Calculated properties

Crystal & Symmetry & experiment & Functional & Incompressibility [GPa] \\
\hline
zirconium platinum phosphide Zr$_3$PtP & Cmcm & - & r²SCAN & 137 \\
intermetallic Pt$_2$AgGa & P4/mmm & - & HSE06 & 168 \\
strontium lutetium copper sulfide SrLuCuS$_3$ & Cmcm & - & r²SCAN & 63 \\
C$_{12}$H$_{20}$N$_6$O$_2$ & P-1 & - & r2SCAN+rVV10 & 13 \\
intermetallic TiNi$_6$Al & P4/mmm & - & r²SCAN & 209 \\
As$_4$Se$_4$ & P2$_1$/c & - & r²SCAN & 8 \\
intermetallic RhPt$_6$Al & P4/mmm & - & r²SCAN & 250 \\
barium niobium oxide BaNb$_8$O$_{14}$ & Pbam & - & r²SCAN & 192 \\
BiAsO$_4$ & C2/c & - & r2SCAN+rVV10 & 151 \\
ZrTiMn & Imma & - & r²SCAN & 86 \\
sphalerite-type CdTe & - & bulk modulus 42.4 GPa (cubic, 298 K) & r2SCAN+rVV10 & 42 \\
hafnium tantalum nitride Hf$_2$TaN$_2$ & P4/nmm & - & r²SCAN & 256 \\
magnesium tantalum nitride MgTa$_2$N$_3$ & P6$_3$/mcm & - & r²SCAN & 295 \\
LaYAl2 & Fm-3m & - & r²SCAN & 58 \\
scandium platinum germanide ScPt$_5$Ge & P4/mmm & - & r²SCAN & 210 \\
Ca$_3$CdZnAs$_2$Se$_2$ & R3m & - & r2SCAN+rVV10 & 58 \\